{"formula": "RbKAgAs", "sg": "P21/m", "xc": "SOGGA", "electron effective mass m* [m₀]": 0.26}
{"formula": "Cs2VCl3F", "sg": "No. 71", "xc": "r2SCAN+U+rVV10", "electron effective mass m* [m₀]": 1.50}
{"formula": "Rb2AuBr", "sg": "No. 166", "xc": "SG4", "electron effective mass m* [m₀]": 0.40}
{"formula": "Ba2Sr(BO3)2", "sg": "No. 166", "xc": "r²SCAN", "electron effective mass m* [m₀]": 0.58}
{"formula": "CuZnP4O12", "sg": "No. 15", "xc": "r²SCAN", "electron effective mass m* [m₀]": 29.00}
{"formula": "LaZnPO", "sg": "No. 129", "xc": "r²SCAN", "electron effective mass m* [m₀]": 0.28}
{"formula": "Na4MoO5", "sg": "No. 2", "xc": "r²SCAN", "electron effective mass m* [m₀]": 16.00}
{"formula": "Ag2Al2Se2TeS", "sg": "No. 1", "xc": "r²SCAN", "electron effective mass m* [m₀]": 0.19}
{"formula": "Mg3ZnGe2O8", "sg": "No. 166", "xc": "vdW-DF-C09", "electron effective mass m* [m₀]": 0.28}
{"formula": "Na3BiO3", "sg": "No. 217", "xc": "r²SCAN", "electron effective mass m* [m₀]": 8.60}
{"formula": "InGaSSe", "sg": "No. 6", "xc": "r2SCAN+D3(BJ)", "electron effective mass m* [m₀]": 0.17}
{"formula": "LaSeO3F", "sg": "No. 2", "xc": "r²SCAN", "electron effective mass m* [m₀]": 2.65}